Computed values

NpO6S (space group P21/c, #14) by r²SCAN+U -> EFG Vzz (S) -0.68 ×10²¹ V/m², S quadrupolar asymmetry parameter ηQ 0.63, abs(CQ) for S 1.14 MHz, highest zero-field quadrupole resonance frequency of the S nuclei 0.609 MHz
Nb2Zr4C3P3 (space group C2/c, #15) by r2SCAN -> EFG Vzz (Nb) 1.76 ×10²¹ V/m², Nb quadrupolar asymmetry parameter ηQ 0.67, abs(CQ) for Nb 13.6 MHz, highest zero-field quadrupole resonance frequency of the Nb nuclei 2.18 MHz
AuAc2As2O (space group C2/m, #12) by r2SCAN -> EFG Vzz (O) 0.49 ×10²¹ V/m², O quadrupolar asymmetry parameter ηQ 0.51, abs(CQ) for O 0.304 MHz, highest zero-field quadrupole resonance frequency of the O nuclei 0.087 MHz
Cu6TaVS8 (space group P-4m2) by r2SCAN -> EFG Vzz (Ta) -1.50 ×10²¹ V/m², Ta quadrupolar asymmetry parameter ηQ 0.00, abs(CQ) for Ta 115 MHz, highest zero-field quadrupole resonance frequency of the Ta nuclei 24.7 MHz, EFG Vzz (V) 0.37 ×10²¹ V/m², V quadrupolar asymmetry parameter ηQ 0.00
IrNb14Ti (space group Cmmm, #65) by r2SCAN -> EFG Vzz (Ti) 3.35 ×10²¹ V/m², Ti quadrupolar asymmetry parameter ηQ 0.44, abs(CQ) for Ti 20.0 MHz, highest zero-field quadrupole resonance frequency of the Ti nuclei 4.20 MHz
Sc2La2Ge2C (space group I4/mmm, #139) by r2SCAN -> EFG Vzz (La) -8.18 ×10²¹ V/m², La quadrupolar asymmetry parameter ηQ 0.00, abs(CQ) for La 40.8 MHz, highest zero-field quadrupole resonance frequency of the La nuclei 8.74 MHz, EFG Vzz (Sc) -10.5 ×10²¹ V/m², Sc quadrupolar asymmetry parameter ηQ 0.00
AgMn(SO4)2 (space group C2/m) by r²SCAN+U -> EFG Vzz (Ag) -4.94 ×10²¹ V/m², Ag quadrupolar asymmetry parameter ηQ 0.49, EFG Vzz (Mn) 5.61 ×10²¹ V/m², Mn quadrupolar asymmetry parameter ηQ 0.05, abs(CQ) for Mn 44.7 MHz, highest zero-field quadrupole resonance frequency of the Mn nuclei 13.4 MHz
C14H16Ag2F6N6O8S2 (space group C2/m) by r²SCAN+rVV10 -> EFG Vzz (Ag) -15.6 ×10²¹ V/m², Ag quadrupolar asymmetry parameter ηQ 0.75, EFG Vzz (S) 2.20 ×10²¹ V/m², S quadrupolar asymmetry parameter ηQ 0.03, abs(CQ) for S 3.70 MHz, highest zero-field quadrupole resonance frequency of the S nuclei 1.85 MHz
GaPtBa2 (space group P21/m, #11) by r2SCAN -> EFG Vzz (Ga) 4.63 ×10²¹ V/m², Ga quadrupolar asymmetry parameter ηQ 0.74, abs(CQ) for Ga 19.1 MHz, highest zero-field quadrupole resonance frequency of the Ga nuclei 10.4 MHz
GaNi2AgF8 (space group Cmmm, #65) by r²SCAN+U -> EFG Vzz (Ag) 7.52 ×10²¹ V/m², Ag quadrupolar asymmetry parameter ηQ 0.81, EFG Vzz (Ni) -1.41 ×10²¹ V/m², Ni quadrupolar asymmetry parameter ηQ 0.99, abs(CQ) for Ni 5.53 MHz, highest zero-field quadrupole resonance frequency of the Ni nuclei 3.18 MHz
La2SiO4(CN2) (space group P-1) by r2SCAN -> EFG Vzz (Si) -2.60 ×10²¹ V/m², Si quadrupolar asymmetry parameter ηQ 0.40, EFG Vzz (C) -4.12 ×10²¹ V/m², C quadrupolar asymmetry parameter ηQ 0.07
SnTa2B (space group P63/mmc, #194) by r2SCAN -> EFG Vzz (B) 0.03 ×10²¹ V/m²
HfPoS (space group P3m1, #156) by r²SCAN+rVV10 -> EFG Vzz (Hf) -1.45 ×10²¹ V/m², Hf quadrupolar asymmetry parameter ηQ 0.00, abs(CQ) for Hf 118 MHz, highest zero-field quadrupole resonance frequency of the Hf nuclei 25.3 MHz, EFG Vzz (Po) -17.0 ×10²¹ V/m², Po quadrupolar asymmetry parameter ηQ 0.00
HfAgKSeS2 (space group P21/m, #11) by r2SCAN -> EFG Vzz (Hf) 9.66 ×10²¹ V/m², Hf quadrupolar asymmetry parameter ηQ 0.93, abs(CQ) for Hf 788 MHz, highest zero-field quadrupole resonance frequency of the Hf nuclei 153 MHz, EFG Vzz (Se) 16.7 ×10²¹ V/m², Se quadrupolar asymmetry parameter ηQ 0.02
SnInPt4Ba2 (space group P-3m1, #164) by r2SCAN -> EFG Vzz (Ba) -15.2 ×10²¹ V/m², Ba quadrupolar asymmetry parameter ηQ 0.00, abs(CQ) for Ba 86.8 MHz, highest zero-field quadrupole resonance frequency of the Ba nuclei 43.4 MHz, EFG Vzz (In) 22.5 ×10²¹ V/m², In quadrupolar asymmetry parameter ηQ 0.00
AuBiSeS (space group R3m, #160) by r²SCAN+rVV10 -> EFG Vzz (Bi) 2.86 ×10²¹ V/m², Bi quadrupolar asymmetry parameter ηQ 0.00, abs(CQ) for Bi 29.2 MHz, highest zero-field quadrupole resonance frequency of the Bi nuclei 4.86 MHz, EFG Vzz (Se) 8.92 ×10²¹ V/m², Se quadrupolar asymmetry parameter ηQ 0.00
Ga3PdSc3Ge2 (space group P-62m, #189) by r2SCAN -> EFG Vzz (Sc) -0.67 ×10²¹ V/m², Sc quadrupolar asymmetry parameter ηQ 0.11, abs(CQ) for Sc 3.57 MHz, highest zero-field quadrupole resonance frequency of the Sc nuclei 0.764 MHz, EFG Vzz (Pd) -0.21 ×10²¹ V/m², Pd quadrupolar asymmetry parameter ηQ 0.00
Ga2BaSi2 (space group Pnma, #62) by r2SCAN -> EFG Vzz (Ba) -1.42 ×10²¹ V/m², Ba quadrupolar asymmetry parameter ηQ 0.78, abs(CQ) for Ba 8.13 MHz, highest zero-field quadrupole resonance frequency of the Ba nuclei 4.45 MHz
UIn2Cl6 (space group P21/c, #14) by r²SCAN+U -> EFG Vzz (In) -0.78 ×10²¹ V/m², In quadrupolar asymmetry parameter ηQ 0.76, abs(CQ) for In 14.5 MHz, highest zero-field quadrupole resonance frequency of the In nuclei 2.30 MHz
InTi2N (space group P63/mmc, #194) by r2SCAN -> EFG Vzz (Ti) 1.52 ×10²¹ V/m², Ti quadrupolar asymmetry parameter ηQ 0.00, abs(CQ) for Ti 9.09 MHz, highest zero-field quadrupole resonance frequency of the Ti nuclei 1.95 MHz, EFG Vzz (In) -22.1 ×10²¹ V/m², In quadrupolar asymmetry parameter ηQ 0.00
Ta2WFe (space group P4/mmm) by r2SCAN -> EFG Vzz (Fe) -1.98 ×10²¹ V/m², Fe quadrupolar asymmetry parameter ηQ 0.00
Bi2SrAs2 (space group R-3m, #166) by r²SCAN+rVV10 -> EFG Vzz (Sr) 1.12 ×10²¹ V/m², Sr quadrupolar asymmetry parameter ηQ 0.00, abs(CQ) for Sr 8.27 MHz, highest zero-field quadrupole resonance frequency of the Sr nuclei 1.38 MHz, EFG Vzz (Bi) -43.5 ×10²¹ V/m², Bi quadrupolar asymmetry parameter ηQ 0.00
PtPdB (space group Fdd2, #43) by r2SCAN -> EFG Vzz (Pd) -2.44 ×10²¹ V/m², Pd quadrupolar asymmetry parameter ηQ 0.56, abs(CQ) for Pd 38.9 MHz, highest zero-field quadrupole resonance frequency of the Pd nuclei 11.1 MHz, EFG Vzz (B) -0.49 ×10²¹ V/m², B quadrupolar asymmetry parameter ηQ 0.80
PdNdAs (space group P63/mmc, #194) by r2SCAN -> EFG Vzz (As) -6.87 ×10²¹ V/m², As quadrupolar asymmetry parameter ηQ 0.00, abs(CQ) for As 51.6 MHz, highest zero-field quadrupole resonance frequency of the As nuclei 25.8 MHz